DFT results

BaGa2HfO6 (space group #148) was studied in r2SCAN, where its unit cell volume (hexagonal axes, 30 atoms) equals 451.3 Å³.

Within HSE06, Pt4Pd3Au5 (space group #8) is found to have a unit cell volume (Z = 2) of 383.6 Å³.

Within r2SCAN, CsYHgSe3 (space group Cmcm) is found to have a conventional cell volume (24 atoms) of 765.8 Å³ and a volume per atom of 31.91 Å³.

Within SevenNet-l3i5 (machine-learned potential), NbSi2 (space group Cmcm) is found to have a unit cell volume of 182.9 Å³ and a number of atoms in the cell of 12.

Ta4ZnPd5 (space group Cmmm) was studied in PBEsol, where its unit cell volume equals 310.4 Å³ and its number of formula units Z equals 2.

Within r2SCAN, V3W6Mo2 (space group C2/m) is found to have a volume of the unit cell (22 atoms) of 332.9 Å³.

Within LDA, VCoSi (space group #216) is found to have a cell volume V (12 atoms) of 151.6 Å³ and a volume per atom of 12.63 Å³.

Ag8Mg3Ga4WF28 (space group #1) was studied in HSEsol, where its unit-cell volume equals 568.0 Å³ and its number of atoms in the cell equals 44.

Within PET-OMat-S (machine-learned potential), ZrTi2PtSi4 (space group #6) is found to have a cell volume V of 126.7 Å³, a number of formula units Z of 1 and a volume per atom of 15.83 Å³.

Within MS2, AuCs (space group #221) is found to have a unit cell volume (2 atoms) of 77.84 Å³.

Within HSE06, LiZrPdGa (space group F-43m) is found to have a unit cell volume of 249.1 Å³ and a number of formula units Z of 4.

AlGaTe2 (space group Cm) was studied in rVV10, where its volume of the conventional unit cell (24 atoms) equals 766.3 Å³.

Within PBEsol, Na2CN2 (space group #12) is found to have a conventional cell volume of 128.5 Å³ and a number of atoms in the cell of 10.

K2PbHfTe4 (space group #10) was studied in r2SCAN, where its volume of the conventional unit cell (8 atoms) equals 282.6 Å³.

Within PBE, CoSb3 (space group Im-3) is found to have a cell volume V of 757.8 Å³ and a number of atoms in the cell of 32.

α-PbAlO(BO3) was studied in r2SCAN+D3, where its unit-cell volume (28 atoms) equals 319.8 Å³.